Calculated properties

At the DFT-r2SCAN level, the tetragonal Ga1 Mg1 Mn2(112) surface (I4/mmm) shows a WF of 4.0 eV.

At the DFT-PBEsol level, a (101) film of Mg2Y3Sc (about 14 Å thick ({301} on the underlying tetragonal axes), with Li for the outermost Mg) shows a WF of 3.1 eV.

According to DFT-r2SCAN, the orthorhombic Ba1 In1(010) surface (Cmcm) (outermost layer Ba, subsurface Ba and 2 In) has a WF of 2.1 eV.

According to DFT-r2SCAN, the tetragonal Ca1 Co2 Si2(001) surface (I4/mmm) (outermost layer half a layer of Ca, subsurface Si) has a WF of 1.9 eV.

According to DFT-r2SCAN, the (001) surface of Mn3Au11 (C2/m) (ending in half a plane of Au over Au, Au, Mn, Au, Au, Au and Mn) has a WF of 4.8 eV.

According to DFT-r2SCAN, the (201) surface of V4C3 (Cmmm) has a WF of 4.2 eV.

According to DFT-r2SCAN, the (11-20) surface of LaIr5 (P6/mmm) (ending in 2 Ir over LaIr3) has a WF of 4.3 eV.

According to r2SCAN+rVV10, the monoclinic Ag2 S1 Te2(001) surface (C2/m) (outermost layer S, subsurface Ag) has a WF of 5.1 eV.